Calculations on Sc3CS2 (space group P-3m1, no. 164) with r2SCAN yield a calculated band gap of 0.00 eV.
Calculations on K4BeSb2 (space group R-3m) with r2SCAN+rVV10 yield a rise of pressure for each kelvin at fixed volume and 300 K by r2SCAN of 1.05 MPa/K and an adiabatic warming under pressure at 300 K by r2SCAN with dispersion forces of 22.0 K/GPa.